First-principles data

- Cu1 Ge8 Ir7 (Pm): DFT-r2SCAN bulk elastic modulus 178 GPa
- V3Mn4Fe (P4/mmm): DFT-r2SCAN bulk elastic modulus 92 GPa
- Al1 Mg2 Zn3 (R-3m): DFT-r2SCAN bulk elastic modulus 72 GPa
- Cr2 Ru1 Ta3 (P4/mmm): DFT-r2SCAN bulk elastic modulus 239 GPa
- C5H7AgO2 (P21/c): r2SCAN+rVV10 bulk elastic modulus 20 GPa
- wurtzite GaP (P63mc): PET-OMAD-S (machine-learned potential) bulk elastic modulus 77 GPa; vs expt.: GaP (F-43m): bulk modulus 89.3 GPa
- Co1 Ga1 Ge1 (Pnma): DFT-r2SCAN bulk elastic modulus 125 GPa
- In2 O7 V2 (C2/m): DFT-r2SCAN bulk elastic modulus 150 GPa